DFT results

Calculations on La5Al3Ti3O18 (space group C2/m) with DFT-HSE06 yield a magnetic moment of 0.00 μB per formula unit.
With DFT-r2SCAN, we obtain for Th3ScSi6 (space group P6/mmm) a magnetic moment per formula unit of 0.00 μB.
With DFT-r2SCAN, we obtain for Sr2GaSi (space group Amm2) a total magnetic moment per formula unit of 0.00 μB.
With DFT-r2SCAN, we obtain for MgNb3Fe8 (space group R3m) a magnetic moment of 15.77 μB per formula unit.
Calculations on Mn2V3O8 (space group P63mc) with DFT-r2SCAN (remark: other calculations of this phase find no net moment) yield a magnetic moment of 13.0 μB per formula unit.
With r2SCAN+U, we obtain for BaYNiO4 (space group P4/nmm) (remark: the magnetic order is undecided) a magnetic moment of 1.00 μB per formula unit.
Calculations on K3Fe2O3(PO4) (space group P1) with DFT-PBE yield a magnetic moment of 0.00 μB per formula unit.
Calculations on Tl3Sr2UTe6 (space group C2/m) with r2SCAN+rVV10 yield a net moment of 0.00 μB/formula unit.
With DFT-r2SCAN, we obtain for Y2C (space group Fd-3m) a net magnetic moment of 0.47 μB per formula unit.
Calculations on hexagonal Pd2Ge (space group P-62m) with DFT-r2SCAN yield a net moment of 0.00 μB/formula unit.
Calculations on Si9C6N4 (space group Cm) with DFT-PBE yield a net magnetic moment of 0.00 μB per formula unit.
Calculations on stannite-type Cu2FeGeS4 with DFT-PBEsol (remark: not the ground state) yield a net moment of 3.94 μB/formula unit.
Calculations on Ni2PtAl (space group P4/mmm) with DFT-r2SCAN yield a net moment of 0.91 μB/formula unit.
Calculations on Ag26HgF27 (space group Fm-3m) with DFT-HSE06 yield a total spin moment of 0.00 μB/formula unit.
With DFT-HSE06, we obtain for ZrSnTe3 (space group Fddd) a total magnetic moment per formula unit of 0.00 μB.
Calculations on SrAg4As2 (space group R-3m) with DFT-PBE yield a net moment per formula unit of 0.00 μB.
Calculations on 9R-BaRuO3 (space group R-3m) with vdW-DF2 (remark: in its own antiferromagnetic order) yield a total magnetic moment per formula unit of 0.00 μB.
Calculations on BaRuO4 (space group I41/a) with AM05 (remark: not the ground state) yield a magnetic moment of 1.99 μB per formula unit.
Calculations on Fe2MoO4 (space group Imm2) with DFT-r2SCAN yield a net moment per formula unit of 0.00 μB.
With r2SCAN+rVV10, we obtain for LuTeI (space group Pmmn) a magnetic moment per formula unit of 0.00 μB.
With DFT-r2SCAN, we obtain for SrAg2Sn2Te4 (space group R-3m) a magnetic moment of 0.00 μB per formula unit.
With DFT-r2SCAN, we obtain for CeAu4Cd2 (space group I4/mmm) a total magnetization of 0.00 μB per formula unit.
With HSEsol, we obtain for Rb3MnH6 (space group Fm-3m) a net moment per formula unit of 2.0 μB.
With DFT-r2SCAN, we obtain for RbMnSb (space group P4/nmm) (remark: not the ground state) a net magnetic moment of 4.97 μB/formula unit.